Calculated properties

r²SCAN+U predicts that MnCrO2(OH)2 (Pc) has a unit cell volume of 148.0 Å³ and a number of atoms in the cell of 16.
vdW-DF2 predicts that In2Hf2O7 (C2/m) has a unit cell volume of 360.8 Å³ and a number of formula units Z of 2.
r²SCAN+rVV10 predicts that Sc2Ge (P4/nmm) has a unit cell volume of 122.6 Å³ and a number of atoms in the cell of 6.
r²SCAN gives CuGaS2 (R3m) a unit cell volume (hexagonal axes) of 208.5 Å³ and a number of formula units Z of 3.
HSE06 gives Sc2(CO3)3 (R-3c) a unit cell volume (hexagonal axes) of 1146 Å³ and a number of formula units Z of 6.
PBEsol predicts that Zr2TaC2N (I4/mmm) has a unit cell volume (12 atoms) of 142.5 Å³.
PBE predicts that Lu4NiP (P4/mcc) has a unit cell volume (12 atoms) of 267.6 Å³ and a volume per atom of 22.30 Å³.
PBEsol gives rock-salt ZrN a unit cell volume (8 atoms) of 94.29 Å³ and a volume per atom of 11.79 Å³.
PBEsol gives Cd3MgS3Se (P3m1) a unit cell volume (8 atoms) of 199.9 Å³.
WC predicts that Ga7AlP3As5 (Cm) has a unit cell volume (32 atoms) of 709.8 Å³.
r²SCAN predicts that Zr3Fe8Co (R3m) has a unit cell volume (hexagonal axes) of 509.0 Å³ and a number of atoms in the cell of 36.
SG4 gives Pt4Ag3Sn (I4/mmm) a unit cell volume of 256.3 Å³ and a number of atoms in the cell of 16.
PBEsol predicts that ordered Hf0.5Ti0.5O2 (P21/m) has a unit cell volume of 220.8 Å³ and a number of atoms in the cell of 12.
vdW-DF-cx gives beta-K2SO4-type Tl2SeO4 a unit cell volume of 517.7 Å³ and a number of formula units Z of 4.
rev-vdW-DF2 gives pyrite-type OsSe2 a unit cell volume (Z = 4) of 215.4 Å³ and a volume per atom of 17.95 Å³.
PBEsol gives NiFe (Cmmm) a unit cell volume (12 atoms) of 129.6 Å³ and a volume per atom of 10.80 Å³.
r²SCAN+rVV10 predicts that NaBi3 (P4/mmm) has a unit cell volume of 123.7 Å³ and a number of formula units Z of 1.
r²SCAN gives Rb2K2ZrPo4 (C2/c) a unit cell volume (36 atoms) of 1711 Å³.
SevenNet-0 (machine-learned potential) predicts that MnInAl2 (I4/mmm) has a unit cell volume of 132.7 Å³, a number of formula units Z of 2 and a volume per atom of 16.59 Å³.
r²SCAN gives KB2PO6 (Cc) a unit cell volume (40 atoms) of 425.2 Å³.
PBE gives SrMgGeSe4 (Ama2) a unit cell volume of 795.5 Å³ and a number of formula units Z of 4.
BLYP gives chalcopyrite AgInS2 a unit cell volume (Z = 4) of 431.4 Å³.
r²SCAN predicts that AgCu2AsTe4 (I-42m) has a unit cell volume of 448.3 Å³ and a number of formula units Z of 2.
r²SCAN gives LaMgCu2Al (I-4m2) a unit cell volume of 197.9 Å³ and a number of atoms in the cell of 10.